Crystal & Space group & Case & Method & Result \\
\hline
CsVOF$_{3}$ & Pbam, #55 & evaluated at temperature T = 300 K & r2SCAN+U & a-axis κ$_{ph}$ within one 100 nm crystallite 0.60 W m⁻¹ K⁻¹; single-grain lattice thermal conductivity κ$_{l}$ (b axis, 100 nm grain) 0.47 W m⁻¹ K⁻¹ \\
CuZnW$_{2}$O$_{8}$ & P1, #1 & evaluated at temperature T = 300 K & r²SCAN & a-axis κ$_{ph}$ within one 100 nm crystallite 2.8 W m⁻¹ K⁻¹; single-grain lattice thermal conductivity κ$_{l}$ (b axis, 100 nm grain) 4.6 W m⁻¹ K⁻¹; grain-interior phonon thermal conductivity parallel to c at 100 nm grain size 2.2 W m⁻¹ K⁻¹ \\
La2Hf2O5S2 & I4/mmm & at 600 K & r²SCAN & a-axis κ$_{ph}$ within one 100 nm crystallite 4.4 W m⁻¹ K⁻¹; single-grain lattice thermal conductivity κ$_{l}$ (b axis, 100 nm grain) 4.4 W m⁻¹ K⁻¹; grain-interior phonon thermal conductivity parallel to c at 100 nm grain size 1.5 W m⁻¹ K⁻¹ \\
morinite (NaCa$_{2}$Al$_{2}$(PO$_{4}$)$_{2}$(OH)F$_{4}$·2H$_{2}$O) & - & evaluated at temperature T = 600 K & r²SCAN & a-axis κ$_{ph}$ within one 100 nm crystallite 1.7 W m⁻¹ K⁻¹; single-grain lattice thermal conductivity κ$_{l}$ (b axis, 100 nm grain) 1.8 W m⁻¹ K⁻¹; grain-interior phonon thermal conductivity parallel to c at 100 nm grain size 1.5 W m⁻¹ K⁻¹ \\
CaMg2S3 & P-3m1 & at 600 K & r²SCAN & a-axis κ$_{ph}$ within one 100 nm crystallite 3.4 W m⁻¹ K⁻¹; single-grain lattice thermal conductivity κ$_{l}$ (b axis, 100 nm grain) 3.4 W m⁻¹ K⁻¹; grain-interior phonon thermal conductivity parallel to c at 100 nm grain size 3.3 W m⁻¹ K⁻¹ \\
GdY$_{3}$V$_{4}$O$_{16}$ & C222, #21 & evaluated at temperature T = 600 K & r²SCAN & a-axis κ$_{ph}$ within one 100 nm crystallite 3.8 W m⁻¹ K⁻¹; single-grain lattice thermal conductivity κ$_{l}$ (b axis, 100 nm grain) 2.7 W m⁻¹ K⁻¹; grain-interior phonon thermal conductivity parallel to c at 100 nm grain size 2.7 W m⁻¹ K⁻¹ \\
AuCrS4 & P2/m & at 300 K & r²SCAN & a-axis κ$_{ph}$ within one 100 nm crystallite 5.7 W m⁻¹ K⁻¹; single-grain lattice thermal conductivity κ$_{l}$ (b axis, 100 nm grain) 25 W m⁻¹ K⁻¹; grain-interior phonon thermal conductivity parallel to c at 100 nm grain size 6.5 W m⁻¹ K⁻¹ \\
Co$_{3}$V$_{2}$O$_{8}$ (cobalt orthovanadate) & Cmc2$_{1}$, #36 & evaluated at temperature T = 600 K & r2SCAN+U & a-axis κ$_{ph}$ within one 100 nm crystallite 2.9 W m⁻¹ K⁻¹; single-grain lattice thermal conductivity κ$_{l}$ (b axis, 100 nm grain) 2.5 W m⁻¹ K⁻¹; grain-interior phonon thermal conductivity parallel to c at 100 nm grain size 3.0 W m⁻¹ K⁻¹ \\